Computed values

r²SCAN+rVV10 predicts that C₂₁H₁₅FO (space group C2, No. 5) has a nearest neighbours (H–O) of 0.98 Å, a nearest neighbours (C–H) of 1.08 Å, a nearest neighbours (C–F) of 1.36 Å and a nearest neighbours (C–C) of 1.37 Å.
r2SCAN gives Er3Co11B4 (space group P6/mmm) a nearest neighbours (Co–B) of 2.03 Å, a nearest neighbours (Co–Co) of 2.41 Å and a nearest neighbours (Er–Co) of 2.86 Å.
r²SCAN+rVV10 gives CsPt₂Te₃ (space group R3̄m, No. 166) a nearest neighbours (Pt–Te) of 2.62 Å and a nearest neighbours (Cs–Pt) of 3.54 Å.
r2SCAN predicts that Ag₃Zn₂Al (space group P4/mmm, No. 123) has a nearest neighbours (Ag–Zn) of 2.71 Å and a nearest neighbours (Ag–Al) of 2.74 Å.